{"formula": "MgPtGa4", "sg": "I4/mcm", "xc": "r2SCAN+rVV10", "unit cell volume [Å³]": 417.6, "number of formula units Z": 4}
{"formula": "ZnRh2O4", "sg": "Fd-3m", "xc": "r2SCAN+rVV10", "cell volume [Å³]": 613.2, "number of formula units Z": 8, "volume per atom [Å³]": 10.95}